crystal; symmetry; theory; remark; energy of mixing from ZrS3 and TiS3 in the P21/m structure [meV/atom]
ZrTiS6; Pm; ωB97X; doubtful: it includes the strain energy of another functional's geometry; 19.02